We ran DFT-LDA on Hg2TeS (P-4m2, No. 115) and found that its unit cell volume is 116.5 Å³ and its number of formula units Z is 1.
We ran MACE-MPA-0 (machine-learned potential) on CoPtGeSi3 (R3m, No. 160) and found that its cell volume V (hexagonal axes, Z = 3) is 272.9 Å³.
When Zr2WMo3 (R-3m, No. 166) is calculated with r2SCAN meta-GGA, the unit-cell volume (hexagonal axes) is 329.8 Å³ and the number of formula units Z is 3.
When CsNO3 (P31) is calculated with MS2, the volume of the conventional unit cell (Z = 9) is 806.9 Å³.
When BaZnO2 (P3121) is calculated with HISS, the cell volume V is 199.3 Å³ and the number of formula units Z is 3.
We ran r2SCAN meta-GGA on MgZr3Ir2NiIn2 (Amm2, No. 38) and found that its unit-cell volume (18 atoms) is 329.5 Å³.
When InGaAlAs3 (P3m1, No. 156) is calculated with DFT (PBE), the unit cell volume is 153.4 Å³ and the number of formula units Z is 1.
We ran SOGGA on Zr2AgAuIn4 (Amm2, No. 38) and found that its unit cell volume is 320.5 Å³ and its number of atoms in the cell is 16.
We ran PET-OMat-S (machine-learned potential) on In3Ga2AlSb6 (C2, No. 5) and found that its cell volume V (24 atoms) is 797.2 Å³ and its volume per atom is 33.22 Å³.
When In2GaP2Sb (I-4m2, No. 119) is calculated with PET-MAD-S 1.6+D3(BJ) (machine-learned potential), the unit-cell volume (12 atoms) is 312.9 Å³ and the volume per atom is 26.08 Å³.
When Cu2ZnGa (P4/nmm, No. 129) is calculated with r2SCAN meta-GGA, the volume of the unit cell (Z = 2) is 102.8 Å³.
We ran PET-OMAD-S (machine-learned potential) on SrRh2GeP (I4mm, No. 107) and found that its unit cell volume (10 atoms) is 177.2 Å³.
We ran PET-OMat-S+D3(BJ) (machine-learned potential) on ZrCl4 (P2/c, No. 13) and found that its unit-cell volume is 276.6 Å³, its number of atoms in the cell is 10 and its volume per atom is 27.66 Å³.
When ZnTa2O6 (P4_2/mnm, No. 136) is calculated with MACE-MPA-0 (machine-learned potential), the unit cell volume is 214.0 Å³ and the number of atoms in the cell is 18.
When Mn5Al2Si3 (Cmmm) is calculated with r2SCAN meta-GGA, the cell volume V is 252.4 Å³ and the number of formula units Z is 2.
We ran MS2 on B2 ScAl (Pm-3m) and found that its unit cell volume (Z = 1) is 37.67 Å³.